monoclinic MoTeO6 (P2/c) by r2SCAN+U => cell volume V (32 atoms) 385.9 Å³, volume per atom 12.06 Å³